First-principles data

compound  space group  case  method  remark  result
hexagonal ZrO  P-62m  holes  r2SCAN + spin-orbit coupling  The undoped crystal's own electrons and holes change the coefficient by 10 μV/K or more up to 10²⁰ per cm³ at 300 K, up to 10²¹ at 600 K and up to 10²¹ at 900 K, and the second set's often at heavier doping and lower temperature too. Those values hang on the overlap, and on giving electrons and holes the same relaxation time. r2SCAN can close a real gap. HSE06 gives these bands no gap  Seebeck coefficient at 600 K (doping 1e+18 per cm³) 7 μV/K; Seebeck coefficient at 600 K (doping 1e+19 per cm³) 9 μV/K; Seebeck coefficient at 600 K (doping 1e+20 per cm³) 27 μV/K; Seebeck coefficient at 600 K (doping 1e+21 per cm³) 48 μV/K
K₂ScNpS₄  P2/m, No. 10  -  r2SCAN+rVV10  -  energy of formation -1.98 eV/atom
zinc telluride  -  carriers: holes  a thermal average over PBEsol's bands (fitted to HSE06's, with spin-orbit coupling)  -  holes' conductivity mass on HSE06's bands 0.465 mₑ
Zr₄NbCN₄  Cm, No. 8  neutral native N interstitial, 30-site supercell  r2SCAN  -  largest shift of a host atom 0.162 Å
CdZnSi2P4  I-4  -  r2SCAN  -  energy above hull 14 meV/atom; cohesive energy 3.51 eV/atom; density 3.70 g/cm³
MgAg3Al  P21/c  -  r2SCAN  -  mean Bader basin volume (Mg) 6.0 Å³; mean Bader basin volume (Ag) 21.5 Å³; mean Bader basin volume (Al) 14.6 Å³
Sc₃AlN  Cmmm, No. 65  -  r2SCAN  -  mean Bader charge (Sc) 1.36 e; mean Bader charge (Al) -1.99 e; mean Bader charge (N) -2.07 e
Hf₂WNi₄Ge₄  Immm, No. 71  -  AM05  -  density of states within about 0.4 eV of the Fermi level 0.604 states/eV per atom
LiPuS₂  R3̄m, No. 166  -  r2SCAN  -  nearest neighbours (Li–S) 2.78 Å; nearest neighbours (Pu–S) 2.79 Å
scheelite-type CaMoO4  I41/a  at 300 K  r2SCAN  -  cubic forces at classical thermal displacements percent of harmonic 14; four phonon percent of heat carrying phonons scattering 6; tunnelling percent of conductivity 11
Ti10Ge6C  P-31m  -  r2SCAN  -  states at the Fermi level per eV per atom of its element (Ti 3d) 0.79; states at the Fermi level per eV per atom of its element (Ge 4s) 0.002; states at the Fermi level per eV per atom of its element (Ge 4p) 0.067; states at the Fermi level per eV per atom of its element (C 2p) 0.056
Na2TlFeO4  P2/m  -  r2SCAN+U  -  hole mass (along b) 0.72 m_e; hole mass (at 6° from a) 29 m_e
a-InGaZnO4  -  interstitial Al atom (Al_i), mean value for the sites sampled  HSE06  this method failed its lab check; a learned potential made the glass; only 1 of 6 sites gave a value  transition level above valence band (+3/+2) 2.67 eV; transition level below conduction band (+3/+2) 0.10 eV; transition level above valence band (+2/+1) 2.06 eV; transition level below conduction band (+2/+1) 0.71 eV
Hf2AlSi2  Immm  dilute Pd solute  r2SCAN  it replaces Al  heat of solution at saturation 0.14 eV; change of volume -0.5 Å³ per solute atom
BaP₄Te₂  Pnma, No. 62  P-site O, growth environment most conducive to this defect, lattice site 4c (0.1, 0.25, 0.67)  r2SCAN+rVV10 with HSE06 band edges  further charges may be stable  formation energy with Fermi level at valence band top (charge +1) 1.47 eV; formation energy with Fermi level at valence band top (charge 0) 2.26 eV; formation energy with Fermi level at valence band top (charge -1) 2.88 eV
Al2BiSb  I-42d  Sb on Bi's site, in the growth that favours it most  r2SCAN+rVV10 with HSE06 band edges  Its formation energy is below zero at every Fermi level, so either the crystal takes up this defect in bulk, or a competing phase that would limit it isn't listed  formation energy with Fermi level at valence band top (charge 0) -0.21 eV
zirconium nitride fluoride  P2₁/c, No. 14  -  strained cells' levels (r2SCAN, without spin-orbit coupling)  -  holes' deformation potential 2.9 eV
BaSrMgMoO6  F-43m  -  HSE06+BSE  -  binding energy of the lowest direct exciton 1.140 eV; energy of the lowest bright exciton 3.068 eV
CoSb₂S₂O₄F₁₂  P1̄, No. 2  -  r2SCAN+U+rVV10  -  percent change of axes for 1 percent of volume (a) 0.23; percent change of axes for 1 percent of volume (b) 0.15; percent change of axes for 1 percent of volume (c) 0.56
AsP3  Cm  at 300 K  r2SCAN+rVV10  -  lattice thermal conductivity 25 W/(m K); isotopically pure lattice thermal conductivity 25 W/(m K); lattice thermal conductivity in 100 nm grains 14 W/(m K); lattice thermal diffusivity 16 mm²/s; isochoric heat capacity 1.58 MJ/(m³ K); heat capacity weighted anharmonic linewidth percent of frequency 0.46
K₂Ga₂As₂O  C2/m, No. 12  -  r2SCAN shifted to the HSE06 gap  -  refractive index at 589 nm (at 12° from a) 2.45; refractive index at 589 nm (at 19° from c) 3.05; refractive index at 589 nm (along b) 3.34
NiTeSe  Cm, No. 8  -  r2SCAN+rVV10  -  mean Bader charge (Ni) 0.27 e; mean Bader charge (Te) 0.03 e; mean Bader charge (Se) -0.30 e
Ag₂MnBr₅  Cm, No. 8  -  HSE06  -  sizes of the largest moments within atomic spheres (Mn) 4.48 μB; sizes of the largest moments within atomic spheres (Ag) 0.15 μB; sizes of the largest moments within atomic spheres (Br) 0.14 μB
stannite CZSiS  I4̄2m, No. 121  Cu-site Mg, at the chemical potential limit most favorable to the defect  r2SCAN with HSE06 band edges  further charges may be stable  formation energy with Fermi level at valence band top (charge +1) -0.12 eV; formation energy with Fermi level at valence band top (charge -1) 4.88 eV